Calculated properties

1. RuCo$_5$Te$_{12}$ [C2/m]: r2SCAN+rVV10 hull distance 87 meV per atom, atomisation energy per atom 3.57 eV atom⁻¹, total density of states (TDOS) at E$_F$ 0.51 per eV per atom, Sommerfeld parameter γ from the bare DOS at E$_F$ 21.8 mJ/(mol K²), ρ 7.63 g/cm³, ΔE$_f$ with SOC -0.139 eV atom⁻¹
2. PdGe$_{14}$Si$_{17}$ [Pm]: DFT-r2SCAN hull distance 62 meV per atom, atomisation energy per atom 4.27 eV atom⁻¹, total density of states (TDOS) at E$_F$ 0.09 per eV per atom, Sommerfeld parameter γ from the bare DOS at E$_F$ 7.0 mJ/(mol K²), ρ 3.93 g/cm³
3. NiFe$_3$Ti$_4$ [Pmmm]: DFT-r2SCAN hull distance 17 meV per atom, atomisation energy per atom 4.93 eV atom⁻¹, total density of states (TDOS) at E$_F$ 0.54 per eV per atom, Sommerfeld parameter γ from the bare DOS at E$_F$ 10.16 mJ/(mol K²), ρ 6.54 g/cm³
4. AgCo2S4 [Fd-3m]: DFT-r2SCAN hull distance 29 meV per atom, atomisation energy per atom 3.85 eV atom⁻¹, total density of states (TDOS) at E$_F$ 0.56 per eV per atom, Sommerfeld parameter γ from the bare DOS at E$_F$ 9.24 mJ/(mol K²), ρ 5.14 g/cm³
5. BaAg2CuF8 [I-4]: DFT-r2SCAN hull distance 93 meV per atom, atomisation energy per atom 3.65 eV atom⁻¹, total density of states (TDOS) at E$_F$ 0.14 per eV per atom, Sommerfeld parameter γ from the bare DOS at E$_F$ 3.8 mJ/(mol K²), ρ 5.64 g/cm³
6. Ru6Si [Cmcm]: PET-MAD, harmonic, at constant volume, on a structure that the potential relaxed and DFT didn't lattice specific heat C$_v$ at 298 K (harmonic phonons, ML potential) 161.0 J/(mol K)
7. YbAsS [Pnma]: DFT-r2SCAN hull distance 103 meV per atom, atomisation energy per atom 4.15 eV atom⁻¹, total density of states (TDOS) at E$_F$ 1.36 per eV per atom, Sommerfeld parameter γ from the bare DOS at E$_F$ 9.63 mJ/(mol K²), ρ 7.18 g/cm³
8. Pd$_5$V [Cmmm]: PBEsol+DMFT γ 32.064 mJ/(mol K²)
9. CdCu$_2$GeTe$_2$Se$_2$ [Fmm2]: r2SCAN+rVV10 hull distance 30 meV per atom, atomisation energy per atom 3.29 eV atom⁻¹, total density of states (TDOS) at E$_F$ 0.006 per eV per atom, Sommerfeld parameter γ from the bare DOS at E$_F$ 0.120 mJ/(mol K²), ρ 5.93 g/cm³, ΔE$_f$ with SOC -0.277 eV atom⁻¹
10. Be$_2$BO$_3$F [R-3c]: DFT-r2SCAN constant-volume heat capacity at 50 K 9.8 J/(mol K), constant-volume heat capacity at 100 K 28.0 J/(mol K), constant-volume heat capacity at 200 K 63.0 J/(mol K), constant-volume heat capacity at 298 K 93.1 J/(mol K), constant-volume heat capacity at 600 K 140.7 J/(mol K), constant-volume heat capacity at 1000 K 160.3 J/(mol K)
11. HgCo$_5$ [Cmmm]: PBEsol+DMFT γ 145.38 mJ/(mol K²)
12. δ-Al$_3$Pd$_2$: DFT-r2SCAN vibrational entropy S$_{vib}$ at T = 50 K 8.0 J/(mol K), vibrational entropy S$_{vib}$ at T = 100 K 37.5 J/(mol K), vibrational entropy S$_{vib}$ at T = 200 K 95.5 J/(mol K), vibrational entropy S$_{vib}$ at T = 298 K 139.0 J/(mol K), vibrational entropy S$_{vib}$ at T = 600 K 221.5 J/(mol K), vibrational entropy S$_{vib}$ at T = 1000 K 284.0 J/(mol K)